hexagonal Na$_{3}$Gd$_{3}$IrAs$_{4}$ (P6$_{3}$mc, No. 186)
functional: PBE+U
remark: another spin order may be lower
total magnetic moment: 21.90 μB per formula unit